Sr4Mn3O10 in Cmce was studied in r2SCAN+U, where its bulk modulus B0 equals 116 GPa. CuAu6Zn2 in C2/m was studied in r²SCAN, where its interband contribution to ε2 at 3 eV equals 8.4 and its interband contribution to ε2 at 5 eV equals 4.7. Within HSE06, Mg2GeS4 in Fd-3m is found to have a calculated lowest direct bandgap of 1.27 eV. Within r²SCAN, amorphous (B2O3)0.449(SiO2)0.377(ZrO2)0.174 (remark: a learned potential made the glass) is found to have a zero-frequency dielectric constant of 4.858. K2LiAgTiS4 in P1 was studied in mBEEF, where its lowest photon energy hν with α ≥ 10 μm⁻¹ equals 2.660 eV, its power reflection coefficient at 589 nm equals 17.78 %, its index of refraction at 589 nm equals 2.423, its extinction coefficient at 589 nm equals 0.266, its index of refraction at 193 nm equals 1.791 and its extinction coefficient at 193 nm equals 1.201. LaRu2Al2B in P4/mmm was studied in r²SCAN, where its electron–phonon coupling constant times mean square phonon energy (r2SCAN, including any spin–orbit correction) equals 181 meV², its logarithmic average phonon frequency ω_log in r2SCAN, including any spin-orbit correction equals 21.0 meV and its thermodynamic critical magnetic field at 0 K equals 0 mT. Within HSE06, Zn2SnSeS3 in Cm is found to have a calculated bandgap energy of 2.60 eV. ZnAlSbTe in Pmm2 was studied in HSE06, where its calculated bandgap energy equals 1.34 eV. Within r²SCAN, P substituting for O in wurtzite BeO in P63mc (1 in 36) is found to have a net magnetic moment of the simulation cell (spin only) of 1 Bohr magnetons and a max. atomic spin moment ms of 0.298 Bohr magnetons. TlPdAuCl6 in Cm was studied in r2SCAN+rVV10, where its electron effective mass along the b axis equals 0.97 mₑ, its electron effective mass perpendicular to the ab plane equals 4.4 mₑ and its electron mass parallel to the a-axis equals 49 mₑ. CsFeCl3·2H2O in Pcca was studied in r2SCAN+U, where its electron density-of-states effective mass equals 21 mₑ, its effective conduction band density of states (300 K) equals 2.4e+21 cm⁻³, its E(next same-spin CB) − E(lowest CB) equals 0.00 eV, its hole effective mass equals 11 mₑ, its density of states effective mass of holes equals 10 mₑ and its effective density of states in the valence band at room temperature equals 8.3e+20 cm⁻³. YVSe4 in P-1 (evaluated at temperature T = 300 K) was studied in r2SCAN+rVV10, where its frequency below which phonons contribute 50% of κL equals 25 1/cm and its frequency below which phonons contribute 90% of κL equals 76 1/cm. the YPt3(100) [Pm-3m]/HfB2(10-11) [P6/mmm] interface was studied in r2SCAN+rVV10, where its work of separation (WoS) equals 4.51 J/m^2 and its shortest nearest-neighbor distance across the interface equals 2.09 Å. LiCuS in F-43m was studied in HSE06, where its calculated Eg (direct) equals 2.276 eV. Within r²SCAN, Ra2PaTiO6 in Fm-3m is found to have a mean Bader basin volume V_Bader of Ra of 25.3 Å3, a mean Bader basin volume V_Bader of Pa of 15.2 Å3, a mean Bader basin volume V_Bader of Ti of 8.3 Å3 and a mean Bader basin volume V_Bader of O of 13.7 Å3. Within r²SCAN, Pb4STe3 in P-1 (remark: doubtful) is found to have an electron effective mass m* of 0.15 mₑ. Within r²SCAN, Cu3Au4 in C2/m is found to have an interband contribution to ε2 at 3 eV of 7.3 and an interband contribution to ε2 at 5 eV of 4.8. Within LDA, ordered Al2Se0.5S2.5 in P1 (remark: doubtful: it includes the strain energy of another functional's geometry) is found to have a mixing energy relative to Al2Se3 and Al2S3 in the Cc structure of 2.316 meV per atom. ZnCrN2 in Pna21 was studied in r2SCAN, harmonic, where its maximum phonon energy ħω_max (r²SCAN) equals 679 1/cm, its lowest wavenumber of the cell-doubling phonons calculated with r2SCAN (negative if imaginary) equals 86 1/cm, its band-edge frequency ratio f_upper/f_lower of the first phononic bandgap calculated with r2SCAN (1 if no gap exists) equals 1.29 and its harmonic vibrational heat capacity per unit volume at 298 K calculated with r2SCAN equals 2.748 MJ/(m³·K). Within r2SCAN+rVV10, C16H16BLiO20 in I-4 is found to have an abs(CQ) for B of 0.468 MHz and a highest-frequency B NQR line of 0.234 MHz. Al3BNP3 in Cm was studied in PBEsol, where its atomic volume equals 15.5 Å^3/atom. Within PBEsol, ordered Zr0.8Ti0.2Se in C2/m is found to have a near-Fermi-level density of states (DOS, window half-width ≈ 0.2 eV) of 0.536 states/eV per atom. amorphous (HfO2)0.844(Nb2O5)0.098(La2O3)0.058 was studied in r2SCAN+rVV10 (remark: a learned potential made the glass), where its harmonic cV at 500 K equals 0.352 kJ/(kg K) and its harmonic cV at 600 K equals 0.363 kJ/(kg K). Ba2GeSbAs in P21/m was studied in r2SCAN+rVV10, where its resistivity–mean free path product along the worst axis equals 372 ×10⁻¹⁶ Ω m².